DFT results

orthorhombic distrontium silicide, substitutional phosphorus on the silicon site, in the growth that favours it most by r2SCAN with HSE06 band edges (remark: further charges may be stable) → formation energy with Fermi level in mid gap -0.07 eV
Sb$_{2}$Se$_{3}$ (diantimony triselenide) (C2/m), substitutional oxygen on the selenium site, site 4i at 0.12 0 0.96, in the growth that favours it most by r2SCAN+rVV10 with HSE06 band edges → formation energy with Fermi level in mid gap 0.85 eV
GaCdSbS (R3m), interstitial hydrogen atom, in the growth that favours it most by r2SCAN+rVV10 with HSE06 band edges → formation energy with Fermi level in mid gap 1.90 eV
β-carborundum, interstitial nitrogen atom, in the growth that favours it most by r2SCAN with HSE06 band edges → formation energy with Fermi level in mid gap 5.86 eV